B31 RhGe | MACE-MPA-0 (machine-learned potential) | cell volume V (8 atoms) 123.7 Å³
AlB2-type NbB2 (P6/mmm) | PET-MAD (a learned potential that was trained on r2SCAN), at its own relaxed structure and not DFT's | cell volume V (3 atoms) 27.99 Å³
Co2Ni3Ru (P4/mmm) | PBEsol | unit cell volume 65.86 Å³ | number of atoms in the cell 6
monoclinic Al5Ga3Sb4As4 (Cm, #8) | r2SCAN | unit-cell volume 849.8 Å³ | number of formula units Z 2